Computed values

We ran PBEsol on Mn6S4SeTe (Cm) (remark: not the ground state) and found that its volume of the conventional unit cell (Z = 2) is 534.5 Å³.
We ran PBEsol on K₂AgInCl₆ (#225) and found that its unit cell volume is 1078 Å³, its number of atoms in the cell is 40 and its volume per atom is 26.96 Å³.
We ran PBE on NbTi2Si6 (C222) and found that its unit cell volume is 258.6 Å³ and its number of atoms in the cell is 18.
We ran PBEsol on ZrO2 (P42/nmc) and found that its conventional cell volume is 66.54 Å³ and its number of atoms in the cell is 6.
We ran PET-OMat-S (machine-learned potential) on Zr₃N₂ (#167) and found that its unit-cell volume (hexagonal axes) is 436.2 Å³, its number of atoms in the cell is 30 and its volume per atom is 14.54 Å³.
We ran r2SCAN on CdSiO₃ (#148) and found that its conventional cell volume (hexagonal axes) is 310.2 Å³ and its number of formula units Z is 6.
When wurtzite ZnS (#186) is calculated with PBEsol, the cell volume V (Z = 2) is 76.89 Å³.
We ran PBEsol on CdZn4Se4Te (Imm2) and found that its volume of the conventional unit cell is 489.5 Å³ and its number of formula units Z is 2.
When RbSeO₂F (#11) is calculated with r2SCAN, the volume of the unit cell is 201.1 Å³ and the number of atoms in the cell is 10.
When Ba₂SrSc (#99) is calculated with r2SCAN, the unit cell volume is 198.4 Å³ and the number of formula units Z is 1.
We ran HSE06 on HfTi₂Os₃Al₆ (#44) and found that its volume of the conventional unit cell is 353.3 Å³ and its number of formula units Z is 2.
When TaVC2 (I41/amd) is calculated with r2SCAN, the unit cell volume is 163.8 Å³, the number of atoms in the cell is 16 and the volume per atom is 10.24 Å³.
We ran PBE+D3 on BaSe₂ (#139) and found that its volume of the unit cell is 198.4 Å³ and its number of formula units Z is 2.
We ran PBEsol on TaGe (#71) and found that its unit cell volume (8 atoms) is 137.0 Å³.
When LiLa4AuO8 (Cmmm) is calculated with r2SCAN, the unit cell volume (28 atoms) is 413.3 Å³.
We ran PET-OMAD-S (machine-learned potential) on TiW₂ (#65) and found that its unit cell volume is 187.3 Å³ and its number of formula units Z is 4.
When MnPSe₃ (#148) is calculated with r²SCANh, the cell volume V (hexagonal axes) is 744.3 Å³ and the number of atoms in the cell is 30.
We ran r2SCAN on GaAl2InO6 (R3) and found that its unit-cell volume (hexagonal axes) is 293.4 Å³ and its number of formula units Z is 3.
When Na₃TlCl₄ (#221) is calculated with r²SCAN+rVV10, the unit-cell volume is 205.2 Å³ and the number of atoms in the cell is 8.
We ran MACE-MPA-0 (machine-learned potential) on ScHf₂NiCu₂Al₃ (#38) and found that its unit-cell volume (18 atoms) is 292.7 Å³.
We ran PET-OMAD-S (machine-learned potential) on Li2CdMg (F-43m) and found that its cell volume V (16 atoms) is 298.6 Å³.
We ran r2SCAN on Fe₃Al₁₃ (#161) and found that its unit cell volume (hexagonal axes, Z = 6) is 1370 Å³.
When RuAl₂ (#70) is calculated with r2SCAN, the unit cell volume (24 atoms) is 329.5 Å³.
We ran PBE on Sc₂NiSi₂ (#12) and found that its cell volume (Z = 4) is 325.8 Å³ and its volume per atom is 16.29 Å³.
We ran r2SCAN on α-Hf and found that its volume of the conventional unit cell (2 atoms) is 44.53 Å³.
When VNbS₄ (#65) is calculated with PBEsol, the unit cell volume (Z = 2) is 218.8 Å³.
We ran PBEsol on HfVO₄ (#14) and found that its cell volume V (Z = 2) is 132.2 Å³ and its volume per atom is 11.02 Å³.
When rhombohedral double perovskite Pb₂ScTaO₆ is calculated with r2SCAN, the volume of the conventional unit cell (hexagonal axes, 30 atoms) is 408.3 Å³.
When LiLuZnP₂ (#156) is calculated with HSE06, the conventional cell volume is 89.85 Å³, the number of atoms in the cell is 5 and the volume per atom is 17.97 Å³.
When LuRuGe (#62) is calculated with PBE, the cell volume V is 217.9 Å³ and the number of formula units Z is 4.
We ran r2SCAN on MgMnB₄ (#55) and found that its volume of the conventional unit cell (Z = 4) is 208.6 Å³ and its volume per atom is 8.690 Å³.
We ran rVV10 on ZnGe2HfO5 (P3m1) and found that its volume of the unit cell (9 atoms) is 137.0 Å³ and its volume per atom is 15.22 Å³.